DFT results

Crystal, Symmetry, System, Method, κL along a in a single 100 nm grain [W/(m K)], Grain-interior phonon thermal conductivity parallel to b at 100 nm grain size [W/(m K)], Grain-interior phonon thermal conductivity parallel to c at 100 nm grain size [W/(m K)]
SrWN3, P1, at 600 K, r2SCAN, 3.7, 2.1, 2.0
NiFeO(PO4), Pnma, at 600 K, r2SCAN+U, 1.9, 2.8, 2.1
Ca₅N₂Se₂, C2/m, 300 K, r2SCAN, 1.6, 1.6, 1.6
La2NiMnO6, P21/c, at 600 K, r2SCAN+U, 2.1, 2.0, 1.9
Cu2WTe4, P-42m, at 300 K, r2SCAN+rVV10, 2.6, 2.6, 0.56
Mg₂CdS₃, Fdd2, 300 K, r2SCAN, 3.1, 2.3, 3.0
β-chromium arsenate, -, 600 K, r2SCAN+U, 5.3, 6.5, 5.5
MgHfNi2Bi2, I-42d, at 600 K, r2SCAN, 2.6, 2.6, 2.2
Ga₂V₂O₇, C2/c, 300 K, r2SCAN+U, 2.8, 2.5, 2.7
Zn₅Se₄S, P3m1, 300 K, r2SCAN, 6.6, 6.6, 3.6
Cs₂HfGe₃O₉, P6₃/m, 300 K, r2SCAN, 1.0, 1.0, 1.3